{"formula": "Sr4AlTaO8", "sg": "Cmmm", "xc": "DFT (r2SCAN)", "VB1–VB2 splitting [eV]": 0.06}
{"formula": "Zr4CuZn", "sg": "#97", "xc": "DFT (r2SCAN)", "Drude plasma frequency [eV]": 3.04, "v_F,rms [×10⁵ m/s]": 2.34, "product of electrical resistivity ρ and carrier mean free path λ [×10⁻¹⁶ Ω m²]": 13.5, "plasma frequency along the direction where it is lowest [eV]": 2.57, "largest principal plasma frequency [eV]": 3.25, "ρ_0λ along the best axis [×10⁻¹⁶ Ω m²]": 11.9}
{"formula": "Mo5Se8Te2", "case": "sheet", "xc": "DFT (LDA)", "valence band maximum below the vacuum level [eV]": 5.43}
{"formula": "CeRh2Au", "sg": "P4/mmm", "case": "(111) surface", "xc": "DFT (r2SCAN)", "WF [eV]": 3.65}
{"formula": "crystalline MoTiN2 electrode on a-Al2O3", "xc": "r2SCAN with HSE06 band edges", "remark": "a learned potential made the glass; doubtful", "p-SBH [eV]": 4.589}
{"formula": "CaLaAl3O7", "sg": "#4", "xc": "DFT (r2SCAN)", "hole polaron level depth (ε_pol − E_VBM) [eV]": 2.59, "STH binding energy [eV]": 1.099}
{"formula": "LaMgBePN4", "sg": "#1", "xc": "r2SCAN+U, at the ground state's structure", "estimated depth of the Ce³⁺ 5d level below the conduction band edge [eV]": 0.33}
{"formula": "C14H17BrCl2N2S", "sg": "#2", "xc": "r2SCAN+SOC", "bandgap (r2SCAN, SOC included) [eV]": 3.75}